Simulation summary

SrPtO3 [Cmcm, orthorhombic] by r²SCAN -> magnetic moment 0.00 μB per formula unit
HgCd2SeS2 [P3m1, trigonal] by r2SCAN+rVV10 -> magnetic moment 0.00 μB per formula unit
ZrAlSn [P4/nmm] by r²SCAN -> magnetic moment 0.00 μB per formula unit
YSc2Ge [I4/mcm, tetragonal] by r²SCAN -> magnetic moment 2.6 μB per formula unit
Cu2GaAlO4 [C2/m, monoclinic] by r²SCAN -> magnetic moment 0.00 μB per formula unit
perovskite CaNbO3 by r²SCAN -> magnetic moment 0.00 μB per formula unit
Cs4Li3Fe2Cr3O16 [P3, trigonal] by r2SCAN+U -> magnetic moment 1.00 μB per formula unit
HoAuPb [F-43m, cubic] by r²SCAN (remark: 4f moments left out) -> magnetic moment 0.00 μB per formula unit
CsTh2Te3 [P-3m1, trigonal] by GGA-PBEsol -> magnetic moment 0.00 μB per formula unit
Cs2Mn3S4 [Ibam] by r²SCAN -> magnetic moment 0.00 μB per formula unit
HoCuAs2 [P4/nmm, tetragonal] by r²SCAN (remark: 4f moments left out) -> magnetic moment 0.00 μB per formula unit
L21 Mn2VAl by PBE+D3 -> magnetic moment 1.99 μB per formula unit
dittmarite-type KH2NiPO5 by HISS (remark: other calculations of this phase find no net moment) -> magnetic moment 2.0 μB per formula unit
RhSn2 [I4/mcm] by r2SCAN+rVV10 -> magnetic moment 0.00 μB per formula unit
LaPdIn4 [Cmcm, orthorhombic] by r²SCAN -> magnetic moment 0.00 μB per formula unit
MnBiSe2I [C2/m, monoclinic] by GGA-PBEsol (remark: other calculations of this phase find no net moment) -> magnetic moment 5.0 μB per formula unit